Calculated properties

compound; space group; method; remark; formation energy [eV/atom]; observed
Zn3Au3Y; R-3, no. 148; DFT-r2SCAN; -; -0.45; -
ZrSe2O6; P-3m1, no. 164; r2SCAN+D3(BJ); -; -1.80; ZrSe2O6 (phase not stated): formation enthalpy = -1609.5 kJ/mol (298.15 K, HF solution calorimetry)
Ge3N4; I-43d; DFT-r2SCAN; -; -0.11; Ge3N4 (phase not stated): formation enthalpy = -61.9 kJ/mol (298 K)
AuInS; R-3m, no. 166; DFT-PBEsol; -; 0.01; -
Ge3Si2C; P3m1, no. 156; BEEF-vdW; doubtful: it includes the strain energy of another functional's geometry; 0.40; -
GaZnAgCu; F-43m, no. 216; DFT-r2SCAN; -; 0.03; -
MgB; R-3m; DFT-r2SCAN; -; -0.13; -
Y4CTe2S; P2/m, no. 10; DFT-r2SCAN; -; -1.54; -